DFT results

## rubidium calcium bromide in Pnma
r2SCAN+rVV10 results
bulk modulus (K): 22.2 GPa

## Tl2SrPuSe4 in P2/m
r2SCAN+rVV10 results
electron effective mass m*: 14.00 mₑ

## ScAg6Si2 in P4/mmm
r2SCAN results
450 nm reflectance: 55 %
550 nm reflectance: 52 %
633 nm reflectance: 56 %
650 nm reflectance: 58 %

## Co2MnSi(211) [Fm-3m] on an InSbS3(001) [Pnma] substrate
r2SCAN+rVV10 results
remark: this method failed a lab check: work of separation
work of separation W_sep: 1.53 J/m2

## ScCoZn in Pnma
r2SCAN results
Vzz(Sc): 1.41 ×10²¹ V/m²
EFG asymmetry parameter η at the Sc site: 0.19
size of the Sc NMR quadrupolar coupling CQ: 7.52 MHz
highest-frequency Sc NQR line: 1.60 MHz
Vzz(Co): -4.13 ×10²¹ V/m²
EFG asymmetry parameter η at the Co site: 0.25

## Mg2ZnN2 in I4/mmm, Li_Mg center, chemical potentials set by the host's decomposition products
r2SCAN with HSE06 band edges results
defect formation energy at mid-gap: 1.43 eV

## Ta3N5(110) [Cmcm] on a FeAs2(010) [Pnnm] substrate
r2SCAN+rVV10 results
work of separation W_sep: 0.89 J/m2
closest atomic contact across the interface: 1.85 Å
interfacial dipole shift: -0.85 eV

## PdTeO3 in P2_1/m, ε_biax = +1% in the (001) plane
r2SCAN+rVV10 results
lowest optical phonon frequency at Γ (imaginary shown as negative): 89.40 cm⁻¹